DFT results

Y6CTe3Se2 [C2/m, monoclinic]
functional: r²SCAN+rVV10
energy above the convex hull: 3 meV per atom
cohesive energy per atom: 5.52 eV atom⁻¹
total density of states (TDOS) at E_F: 0.40 per eV per atom
band-structure Sommerfeld coefficient γ_band: 11.4 mJ/(mol K²)
volumetric mass density: 6.01 g/cm3
E_form (SOC): -1.620 eV atom⁻¹

La4GeCBi [Cmcm, orthorhombic]
functional: DFT-r2SCAN
energy above the convex hull: 89 meV per atom
cohesive energy per atom: 4.93 eV atom⁻¹
total density of states (TDOS) at E_F: 0.48 per eV per atom
band-structure Sommerfeld coefficient γ_band: 7.91 mJ/(mol K²)
volumetric mass density: 6.59 g/cm3
E_form (SOC): -0.713 eV atom⁻¹

intermetallic ScNiAl [Pnma, orthorhombic]
functional: DFT-r2SCAN
energy above the convex hull: 0.0 meV per atom
cohesive energy per atom: 4.74 eV atom⁻¹
total density of states (TDOS) at E_F: 0.45 per eV per atom
band-structure Sommerfeld coefficient γ_band: 3.18 mJ/(mol K²)
volumetric mass density: 4.59 g/cm3

intermetallic La2Pd17 [R-3m, rhombohedral]
functional: DFT-r2SCAN
energy above the convex hull: 10 meV per atom
cohesive energy per atom: 4.45 eV atom⁻¹
total density of states (TDOS) at E_F: 1.16 per eV per atom
band-structure Sommerfeld coefficient γ_band: 52.2 mJ/(mol K²)
volumetric mass density: 10.66 g/cm3

Co2Se3S [C2/m, monoclinic]
functional: r²SCAN+rVV10
energy above the convex hull: 76 meV per atom
cohesive energy per atom: 3.85 eV atom⁻¹
total density of states (TDOS) at E_F: 0.57 per eV per atom
band-structure Sommerfeld coefficient γ_band: 8.10 mJ/(mol K²)
volumetric mass density: 6.27 g/cm3

Sc3Pd3Al2 [P63/mcm]
functional: DFT-r2SCAN
energy above the convex hull: 44 meV per atom
cohesive energy per atom: 4.80 eV atom⁻¹
total density of states (TDOS) at E_F: 0.65 per eV per atom
band-structure Sommerfeld coefficient γ_band: 12.24 mJ/(mol K²)
volumetric mass density: 5.99 g/cm3

Ti3CoAl3Si2 [P-62m]
functional: DFT-r2SCAN
energy above the convex hull: 79 meV per atom
cohesive energy per atom: 4.88 eV atom⁻¹
total density of states (TDOS) at E_F: 0.52 per eV per atom
band-structure Sommerfeld coefficient γ_band: 11.07 mJ/(mol K²)
volumetric mass density: 4.31 g/cm3

Fe2Ni2Cu [C2/m]
functional: DFT-r2SCAN
energy above the convex hull: 85 meV per atom
cohesive energy per atom: 4.50 eV atom⁻¹
total density of states (TDOS) at E_F: 0.60 per eV per atom
band-structure Sommerfeld coefficient γ_band: 7.10 mJ/(mol K²)
volumetric mass density: 8.61 g/cm3

intermetallic Sr2InBi4 [P-4m2, tetragonal]
functional: r²SCAN+rVV10
energy above the convex hull: 67 meV per atom
cohesive energy per atom: 2.96 eV atom⁻¹
total density of states (TDOS) at E_F: 0.62 per eV per atom
band-structure Sommerfeld coefficient γ_band: 10.22 mJ/(mol K²)
volumetric mass density: 7.69 g/cm3
E_form (SOC): -0.601 eV atom⁻¹

Yb4Ge3Si [Pmm2]
functional: DFT-r2SCAN
energy above the convex hull: 5 meV per atom
cohesive energy per atom: 3.85 eV atom⁻¹
total density of states (TDOS) at E_F: 0.93 per eV per atom
band-structure Sommerfeld coefficient γ_band: 17.60 mJ/(mol K²)
volumetric mass density: 8.59 g/cm3
E_form (SOC): -0.811 eV atom⁻¹

Y3Ag4Ga2 [C2/m]
functional: DFT-r2SCAN
energy above the convex hull: 50 meV per atom
cohesive energy per atom: 3.72 eV atom⁻¹
total density of states (TDOS) at E_F: 0.58 per eV per atom
band-structure Sommerfeld coefficient γ_band: 12.24 mJ/(mol K²)
volumetric mass density: 7.20 g/cm3

vanadium ruthenium silicide VRu3Si [Cmcm, orthorhombic]
functional: DFT-r2SCAN
energy above the convex hull: 62 meV per atom
cohesive energy per atom: 6.10 eV atom⁻¹
total density of states (TDOS) at E_F: 0.51 per eV per atom
band-structure Sommerfeld coefficient γ_band: 6.00 mJ/(mol K²)
volumetric mass density: 9.71 g/cm3

intermetallic Mg2MoPt9 [P4/mmm, tetragonal]
functional: DFT-r2SCAN
energy above the convex hull: 0.0 meV per atom
cohesive energy per atom: 5.55 eV atom⁻¹
total density of states (TDOS) at E_F: 0.70 per eV per atom
band-structure Sommerfeld coefficient γ_band: 19.7 mJ/(mol K²)
volumetric mass density: 17.33 g/cm3
E_form (SOC): -0.513 eV atom⁻¹

barium silver nitride Ba4AgN [P2_1/c, monoclinic]
functional: DFT-r2SCAN
energy above the convex hull: 44 meV per atom
cohesive energy per atom: 2.98 eV atom⁻¹
total density of states (TDOS) at E_F: 0.54 per eV per atom
band-structure Sommerfeld coefficient γ_band: 7.68 mJ/(mol K²)
volumetric mass density: 4.27 g/cm3

potassium thallium osmium oxide K2Tl3OsO6 [C2/m, monoclinic]
functional: DFT-r2SCAN
energy above the convex hull: 19 meV per atom
cohesive energy per atom: 3.95 eV atom⁻¹
total density of states (TDOS) at E_F: 0.21 per eV per atom
band-structure Sommerfeld coefficient γ_band: 6.0 mJ/(mol K²)
volumetric mass density: 7.79 g/cm3
E_form (SOC): -1.163 eV atom⁻¹

MnPdSi [P-62m]
functional: DFT-r2SCAN
energy above the convex hull: 1 meV per atom
cohesive energy per atom: 4.53 eV atom⁻¹
total density of states (TDOS) at E_F: 0.22 per eV per atom
band-structure Sommerfeld coefficient γ_band: 1.56 mJ/(mol K²)
volumetric mass density: 7.34 g/cm3

intermetallic Ni2InGa [P6_3/mmc, hexagonal]
functional: DFT-r2SCAN
energy above the convex hull: 21 meV per atom
cohesive energy per atom: 3.93 eV atom⁻¹
total density of states (TDOS) at E_F: 0.43 per eV per atom
band-structure Sommerfeld coefficient γ_band: 4.04 mJ/(mol K²)
volumetric mass density: 8.81 g/cm3

intermetallic MgAg6Zn [P-6m2, hexagonal]
functional: DFT-r2SCAN
energy above the convex hull: 17 meV per atom
cohesive energy per atom: 2.61 eV atom⁻¹
total density of states (TDOS) at E_F: 0.23 per eV per atom
band-structure Sommerfeld coefficient γ_band: 4.32 mJ/(mol K²)
volumetric mass density: 9.03 g/cm3

intermetallic Mg2ZnAl9 [P4/mmm, tetragonal]
functional: DFT-r2SCAN
energy above the convex hull: 53 meV per atom
cohesive energy per atom: 3.07 eV atom⁻¹
total density of states (TDOS) at E_F: 0.36 per eV per atom
band-structure Sommerfeld coefficient γ_band: 10.3 mJ/(mol K²)
volumetric mass density: 2.95 g/cm3

copper magnesium chromium selenide Cu3MgCr8Se16 [R3m, rhombohedral]
functional: DFT-r2SCAN
energy above the convex hull: 9 meV per atom
cohesive energy per atom: 3.70 eV atom⁻¹
total density of states (TDOS) at E_F: 0.36 per eV per atom
band-structure Sommerfeld coefficient γ_band: 23.5 mJ/(mol K²)
volumetric mass density: 5.49 g/cm3

Hf3Zr [Imm2]
functional: DFT-r2SCAN
energy above the convex hull: 18 meV per atom
cohesive energy per atom: 6.19 eV atom⁻¹
total density of states (TDOS) at E_F: 0.65 per eV per atom
band-structure Sommerfeld coefficient γ_band: 6.12 mJ/(mol K²)
volumetric mass density: 11.49 g/cm3
E_form (SOC): 0.005 eV atom⁻¹

palladium gallium selenide Pd5GaSe [P4/mmm, tetragonal]
functional: DFT-r2SCAN
energy above the convex hull: 23 meV per atom
cohesive energy per atom: 4.08 eV atom⁻¹
total density of states (TDOS) at E_F: 0.54 per eV per atom
band-structure Sommerfeld coefficient γ_band: 8.89 mJ/(mol K²)
volumetric mass density: 10.2 g/cm3

La6SiSb2S3 [C2/m, monoclinic]
functional: r²SCAN+rVV10
energy above the convex hull: 56 meV per atom
cohesive energy per atom: 5.59 eV atom⁻¹
total density of states (TDOS) at E_F: 0.36 per eV per atom
band-structure Sommerfeld coefficient γ_band: 10.3 mJ/(mol K²)
volumetric mass density: 5.67 g/cm3
E_form (SOC): -1.843 eV atom⁻¹

intermetallic Sr2Ni3 [Cmce, orthorhombic]
functional: DFT-r2SCAN
energy above the convex hull: 92 meV per atom
cohesive energy per atom: 3.47 eV atom⁻¹
total density of states (TDOS) at E_F: 0.51 per eV per atom
band-structure Sommerfeld coefficient γ_band: 6.05 mJ/(mol K²)
volumetric mass density: 5.82 g/cm3